Calculated properties

formula & symmetry & case & theory & remark & energy of defect formation with the Fermi level at the gap centre [eV] \\
\hline
Rb2AgAs3Se6 & P21/c & Sn on As's site, site 4e at 0.34 0.54 0.37, in the growth that favours it most & r2SCAN+rVV10 with HSE06 band edges & - & 0.51 \\
zircon-type ScVO4 & I41/amd & Zr on Sc's site, in the growth that favours it most & r2SCAN with HSE06 band edges & further charges may be stable & -1.05 \\